With r2SCAN, we obtain for HfRhPt (space group P63/mmc) a field gradient Vzz (Hf) of 12.3 ×10²¹ V/m², a field gradient's asymmetry (Hf) of 0.00, a quadrupole coupling size (Hf) of 1000 MHz, a highest NQR line (Hf) of 214 MHz, a field gradient Vzz (Rh) of 9.41 ×10²¹ V/m² and a field gradient's asymmetry (Rh) of 0.00. Calculations on Al1 Cu2 In1 Te4 (space group I-42m) with r2SCAN+rVV10 yield a field gradient Vzz (Cu) of -0.60 ×10²¹ V/m², a field gradient's asymmetry (Cu) of 0.00, a quadrupole coupling size (Cu) of 3.21 MHz, a highest NQR line (Cu) of 1.61 MHz, a field gradient Vzz (In) of 1.04 ×10²¹ V/m² and a field gradient's asymmetry (In) of 0.00. Calculations on Au10 Bi1 Sr1 (space group Pmmm) with r2SCAN yield a field gradient Vzz (Sr) of 4.88 ×10²¹ V/m², a field gradient's asymmetry (Sr) of 0.09, a quadrupole coupling size (Sr) of 36.0 MHz, a highest NQR line (Sr) of 5.99 MHz, a field gradient Vzz (Bi) of -22.6 ×10²¹ V/m² and a field gradient's asymmetry (Bi) of 0.01. Calculations on F2 Fe1 I2 (space group Cmmm) with r2SCAN+U+rVV10 yield a field gradient Vzz (Fe) of -15.8 ×10²¹ V/m², a field gradient's asymmetry (Fe) of 0.01, a field gradient Vzz (I) of 43.9 ×10²¹ V/m², a field gradient's asymmetry (I) of 0.09, a quadrupole coupling size (I) of 730 MHz and a highest NQR line (I) of 218 MHz. Calculations on Cu1 Mn1 Se4 Sn1 (space group Imma) with r2SCAN yield a field gradient Vzz (Cu) of -0.49 ×10²¹ V/m², a field gradient's asymmetry (Cu) of 0.29, a quadrupole coupling size (Cu) of 2.61 MHz, a highest NQR line (Cu) of 1.32 MHz, a field gradient Vzz (Mn) of 0.70 ×10²¹ V/m² and a field gradient's asymmetry (Mn) of 0.20. Calculations on Br8 K1 Sc1 Sn2 (space group P2/m) with r2SCAN+rVV10 yield a field gradient Vzz (K) of -1.02 ×10²¹ V/m², a field gradient's asymmetry (K) of 0.33, a quadrupole coupling size (K) of 1.49 MHz, a highest NQR line (K) of 0.757 MHz, a field gradient Vzz (Sc) of -0.34 ×10²¹ V/m² and a field gradient's asymmetry (Sc) of 0.01. With r2SCAN+U, we obtain for Cl6 Pu1 Rb1 Tl2 (space group P2$_1$/c) a field gradient Vzz (Rb) of -2.62 ×10²¹ V/m², a field gradient's asymmetry (Rb) of 0.77, a quadrupole coupling size (Rb) of 8.45 MHz, a highest NQR line (Rb) of 4.62 MHz, a field gradient Vzz (Tl) of 4.38 ×10²¹ V/m² and a field gradient's asymmetry (Tl) of 0.13. Calculations on Mo1 Ru2 (space group P6$_3$/mmc) with r2SCAN yield a field gradient Vzz (Mo) of -3.60 ×10²¹ V/m², a field gradient's asymmetry (Mo) of 0.00, a quadrupole coupling size (Mo) of 1.91 MHz and a highest NQR line (Mo) of 0.574 MHz. Calculations on Ag1 F6 Ga1 Mg1 (space group P-31c) with r2SCAN yield a field gradient Vzz (Ga) of 1.36 ×10²¹ V/m², a field gradient's asymmetry (Ga) of 0.00, a quadrupole coupling size (Ga) of 5.64 MHz, a highest NQR line (Ga) of 2.82 MHz, a field gradient Vzz (F) of 7.75 ×10²¹ V/m² and a field gradient's asymmetry (F) of 0.68. With r2SCAN+rVV10, we obtain for CsInP2S7 (space group C2) a field gradient Vzz (Cs) of 6.26 ×10²¹ V/m², a field gradient's asymmetry (Cs) of 0.56, a quadrupole coupling size (Cs) of 0.519 MHz, a highest NQR line (Cs) of 0.108 MHz, a field gradient Vzz (In) of -2.15 ×10²¹ V/m² and a field gradient's asymmetry (In) of 0.72. With r2SCAN, we obtain for Ag2 Au2 Ga1 (space group Cmcm) a field gradient Vzz (Ga) of 7.00 ×10²¹ V/m², a field gradient's asymmetry (Ga) of 0.39, a quadrupole coupling size (Ga) of 29.0 MHz and a highest NQR line (Ga) of 14.9 MHz. With r2SCAN+rVV10, we obtain for Ca1 Sc2 Se4 (space group P2/m) a field gradient Vzz (Ca) of -1.05 ×10²¹ V/m², a field gradient's asymmetry (Ca) of 0.55, a quadrupole coupling size (Ca) of 1.03 MHz and a highest NQR line (Ca) of 0.214 MHz. With r2SCAN, we obtain for K1 O6 Os1 Y2 (space group P2$_1$/c) a field gradient Vzz (K) of 6.01 ×10²¹ V/m², a field gradient's asymmetry (K) of 0.91, a quadrupole coupling size (K) of 8.76 MHz, a highest NQR line (K) of 4.94 MHz, a field gradient Vzz (Y) of 11.9 ×10²¹ V/m² and a field gradient's asymmetry (Y) of 0.71. Calculations on Cl9 Mn2 Pd1 Tl3 (space group P-3m1) with r2SCAN+U+rVV10 yield a field gradient Vzz (Mn) of 0.009 ×10²¹ V/m², a field gradient's asymmetry (Mn) of 0.00, a quadrupole coupling size (Mn) of 0.073 MHz and a highest NQR line (Mn) of 0.022 MHz. Calculations on Y12Co6Te (space group Im-3) with r2SCAN yield a field gradient Vzz (Y) of -6.74 ×10²¹ V/m², a field gradient's asymmetry (Y) of 0.62, a field gradient Vzz (Co) of -5.89 ×10²¹ V/m², a field gradient's asymmetry (Co) of 0.93, a quadrupole coupling size (Co) of 59.9 MHz and a highest NQR line (Co) of 11.6 MHz. Calculations on Cu2 Ga1 S1 Se2 (space group Cc) with r2SCAN yield a field gradient Vzz (Ga) of -2.17 ×10²¹ V/m², a field gradient's asymmetry (Ga) of 0.76, a quadrupole coupling size (Ga) of 8.99 MHz, a highest NQR line (Ga) of 4.91 MHz, a field gradient Vzz (S) of -6.23 ×10²¹ V/m² and a field gradient's asymmetry (S) of 0.88.